Simulation summary

Calculations on ZrTi2Cu (space group No. 123) with r²SCAN yield a width of the hyperbolic region of 0.00 eV and an average imaginary part of the interband relative permittivity (800–2500 nm) of 54.

With r²SCAN, we obtain for Ba2In7Ga (space group P-4m2) a width of the hyperbolic region of 0.03 eV and an average imaginary part of the interband relative permittivity (800–2500 nm) of 30.

Calculations on Ca2SbAs2 (space group No. 127) with r²SCAN+rVV10 yield a width of the hyperbolic region of 0.03 eV and an average imaginary part of the interband relative permittivity (800–2500 nm) of 35.

With r²SCAN, we obtain for La2Ni2ZnGa3 (space group No. 65) a width of the hyperbolic region of 0.00 eV and an average imaginary part of the interband relative permittivity (800–2500 nm) of 31.

Calculations on Y2Ir2Ag (space group No. 71) with r²SCAN yield a width of the hyperbolic region of 0.00 eV and an average imaginary part of the interband relative permittivity (800–2500 nm) of 26.

Calculations on NiCu2Sn4 (space group No. 12) with r²SCAN yield a width of the hyperbolic region of 0.00 eV and an average imaginary part of the interband relative permittivity (800–2500 nm) of 50.

Calculations on Sn4AsTeSe2 (space group No. 10) with r²SCAN+rVV10 yield a width of the hyperbolic region of 0.00 eV and an average imaginary part of the interband relative permittivity (800–2500 nm) of 15.

With r²SCAN, we obtain for CaAg2Ge (space group No. 36) a width of the hyperbolic region of 0.00 eV and an average imaginary part of the interband relative permittivity (800–2500 nm) of 19.

With r²SCAN, we obtain for Mg3Zn5 (space group Cmmm) a width of the hyperbolic region of 0.00 eV and an average imaginary part of the interband relative permittivity (800–2500 nm) of 66.

With r²SCAN, we obtain for Y6Ag5Zn (space group No. 65) a width of the hyperbolic region of 0.00 eV and an average imaginary part of the interband relative permittivity (800–2500 nm) of 30.

Calculations on ScIrCuSi2 (space group No. 119) with r²SCAN yield a width of the hyperbolic region of 0.00 eV and an average imaginary part of the interband relative permittivity (800–2500 nm) of 39.

With r²SCAN, we obtain for Sc3N2 (space group R-3m) a width of the hyperbolic region of 0.02 eV and an average imaginary part of the interband relative permittivity (800–2500 nm) of 19.

With r²SCAN, we obtain for Nb14RhPd (space group No. 65) a width of the hyperbolic region of 0.00 eV and an average imaginary part of the interband relative permittivity (800–2500 nm) of 69.

Calculations on La3Ni4Al7 (space group No. 12) with r²SCAN yield a width of the hyperbolic region of 0.00 eV and an average imaginary part of the interband relative permittivity (800–2500 nm) of 50.

With r²SCAN, we obtain for Nb2AuSn (space group P4/mmm) a width of the hyperbolic region of 0.00 eV and an average imaginary part of the interband relative permittivity (800–2500 nm) of 35.

With r²SCAN, we obtain for YMgRh4Sb2 (space group No. 166) a width of the hyperbolic region of 0.00 eV and an average imaginary part of the interband relative permittivity (800–2500 nm) of 30.